{"compound": "Sc2ZrO (10-11)", "space_group": "P6_3/mmc", "system": "top layer Sc, then O", "method": "r2SCAN meta-GGA", "E_vac − EF [eV]": 3.49}
{"compound": "Cd15Be8TaO24", "space_group": "P1", "method": "r2SCAN meta-GGA", "mean atomic volume [Å3/atom]": 12.2}
{"compound": "CsAgO2", "space_group": "Cmcm", "method": "HSE06 hybrid DFT", "calculated energy band gap [eV]": 2.78}
{"compound": "BaTiV2O8", "space_group": "P-3m1", "system": "electron transport", "method": "HSE06+SOC", "Seebeck coefficient at 900 K and a carrier concentration of 1e+18 cm⁻³ [uV/K]": -741, "Seebeck coefficient at 900 K and a carrier concentration of 1e+19 cm⁻³ [uV/K]": -543, "Seebeck coefficient at 900 K and a carrier concentration of 1e+20 cm⁻³ [uV/K]": -346, "Seebeck coefficient at 900 K and a carrier concentration of 1e+21 cm⁻³ [uV/K]": -159}
{"compound": "BaAg2OsCl8", "space_group": "P-1", "method": "r2SCAN+rVV10", "electron effective mass mn* (density of states) [m_e]": 9.6, "Nc at room temperature [per cm³]": 7.4e+20, "CB1–CB2 separation within the CBM spin channel [eV]": 0.00, "hole eff. mass [m_e]": 6.2, "valence-band density-of-states effective mass [m_e]": 6.4, "Nv at room temperature [per cm³]": 4e+20}
{"compound": "CoNi4Ir7", "space_group": "Cmmm", "method": "DFT (PBEsol)", "enthalpy of formation [eV per atom]": 0.03}
{"compound": "Mo3S4 (10-11)", "space_group": "R-3", "system": "slab: large", "method": "the study of adsorption in BEEF-vdW (on RPBE's structures)", "Bayesian error estimate σ for the adsorption energy of hydrogen (BEEF-vdW) [eV]": 0.11}
{"compound": "Se52Sb28Ge10S10 glass", "method": "r2SCAN+rVV10", "remark": "a learned potential made the glass; this method failed its lab check; its conductivities tend to be low", "Allen-Feldman thermal conductivity at room temperature [W/m·K]": 0.154, "thermal diffusivity α at room temperature [mm²/s]": 0.119}
{"compound": "CdGa4As2Se4", "space_group": "C222", "system": "(130) surface", "method": "r2SCAN+rVV10", "surface formation energy [J/m^2]": 0.67}
{"compound": "Mg2ZrAg", "space_group": "P4/mmm", "method": "r2SCAN meta-GGA", "mean atoms-in-molecules (AIM) basin volume for Mg [Å³]": 7.6, "mean atoms-in-molecules (AIM) basin volume for Zr [Å³]": 35.4, "mean atoms-in-molecules (AIM) basin volume for Ag [Å³]": 30.6}
{"compound": "Ta3Ru", "space_group": "P4/mmm", "system": "Au dopant on a Ru site, 1 of 8 replaced", "method": "v2-sregTM", "near-Fermi-level density of states (DOS, window half-width ≈ 0.4 eV) [states/eV per atom]": 0.599}
{"compound": "SrRh2Ga", "space_group": "R-3m", "method": "r2SCAN meta-GGA", "unscreened intraband plasma energy [eV]": 3.13, "minimum unscreened plasma energy over polarizations [eV]": 3.04, "energy of the lowest plasmon mode [eV]": 11.93, "−Re(ε)/Im(ε) at a wavelength of 633 nm": 0.44, "fraction of incident sunlight absorbed by an opaque specimen [%]": 38, "luminous transmittance of a 10 nm thick film [%]": 28}
{"compound": "Gd2SnI2", "space_group": "P-3m1", "system": "at 600 kelvin", "method": "r2SCAN+rVV10", "cubic force at classical thermal amplitudes (% of harmonic)": 30, "4ph percentage of the scattering rate of heat-carrying modes": 17, "percentage of lattice thermal conductivity from wave-like tunnelling": 4}
{"compound": "Co3PtN", "space_group": "Pm-3m", "method": "vdW-DF-cx", "remark": "doubtful: it includes the strain energy of another functional's geometry", "enthalpy of formation [eV per atom]": -0.15}
{"compound": "Ba8AuZn2", "space_group": "C2/m", "method": "r2SCAN meta-GGA", "Ba 5d partial density of states at the Fermi level per eV per Ba atom": 0.87, "Au 5d partial density of states at the Fermi level per eV per Au atom": 0.025, "Zn 3d partial density of states at the Fermi level per eV per Zn atom": 0.004}
{"compound": "SrMoSiO6", "space_group": "C2/m", "method": "r2SCAN meta-GGA", "total magnetic moment per atom [μB per atom]": 0.00}
{"compound": "Mn(SeO4)2", "space_group": "C2/m", "method": "r2SCAN+rVV10 shifted to the HSE06 gap", "lowest photon energy with direct absorption coefficient α_dir ≥ 1 μm⁻¹ [eV]": 3.56, "calculated absorption onset relative to the band gap [eV]": 0.04, "lowest photon energy with direct absorption coefficient α_dir ≥ 10 μm⁻¹ [eV]": 3.66, "direct absorption coefficient at 589 nm [per μm]": 0.00, "ideal PCE at 0.5 μm absorber thickness (direct transitions only) [%]": 1.0}
{"compound": "zinc-blende AlAs", "space_group": "F-43m", "system": "C on As's site next to interstitial H", "method": "r2SCAN meta-GGA", "metastable (0/-1) charge transition level above the VBM [eV]": 1.79, "metastable (-1/-2) charge transition level above the VBM [eV]": 1.02}
{"compound": "La6Ag3Al", "space_group": "P2_1/m", "method": "r2SCAN meta-GGA", "La 5d partial density of states at the Fermi level per eV per La atom": 1.12, "La 4f partial density of states at the Fermi level per eV per La atom": 0.12, "Ag 4d partial density of states at the Fermi level per eV per Ag atom": 0.060, "Al 3p partial density of states at the Fermi level per eV per Al atom": 0.36}
{"compound": "LuAuO2", "space_group": "R-3m", "method": "SevenNet-l3i5 (machine-learned potential)", "enthalpy of formation [eV per atom]": -2.30}
{"compound": "YOF", "space_group": "P21/c", "method": "r2SCAN meta-GGA", "E_above_hull [meV atom⁻¹]": 6, "cohesive energy [eV per atom]": 6.82, "volumetric mass density [g/cc]": 4.84, "experiment": "YOF (rhombohedral, R-3m): density 5.23 g/cm³ (powder, X-ray density, X-ray diffraction)"}
{"compound": "CsCdScO3", "space_group": "Cmcm", "method": "r2SCAN meta-GGA", "conduction-band effective mass [m_e]": 0.48}
{"compound": "Ba6SnNb4O18", "space_group": "R-3m", "system": "H at an interstitial site", "method": "HSE06 hybrid DFT", "(+1/0) charge transition level above the VBM [eV]": 4.05, "(+1/0) charge transition level below the CBM [eV]": 0.72, "(0/-1) charge transition level above the VBM [eV]": 4.58, "(0/-1) charge transition level below the CBM [eV]": 0.18}
{"compound": "Y3Rh8Sn", "space_group": "R3m", "method": "r2SCAN meta-GGA", "enthalpy of formation [eV per atom]": -0.64}